First-principles data

r2SCAN shifted to the HSE06 gap run on Ca2ZnHfS5 (Cmc2_1) finished: n (E ∥ a, λ = 589 nm) = 2.71, index of refraction for b-polarized light (589 nm) = 2.62, c-axis refractive index at 589 nm = 2.57
r2SCAN+rVV10 shifted to the HSE06 gap run on C4H2N2O4 (P2_12_12_1) finished: n (E ∥ a, λ = 589 nm) = 1.90, index of refraction for b-polarized light (589 nm) = 1.89, c-axis refractive index at 589 nm = 1.65
r2SCAN shifted to the HSE06 gap run on Ba2Te3O10 (C2/m) finished: index of refraction for b-polarized light (589 nm) = 2.14, n(589 nm) at 45° from c = 2.16, n(589 nm) at 24° from the a axis = 2.17
r2SCAN shifted to the HSE06 gap run on HgGeTeO6 (P312) finished: RI at 589 nm (polarization ⊥ c) = 2.06, c-axis refractive index at 589 nm = 2.05
r2SCAN+U shifted to the HSE06 gap run on Ba2LaUO6 (I4/m) finished: RI at 589 nm (polarization ⊥ c) = 2.01, c-axis refractive index at 589 nm = 2.05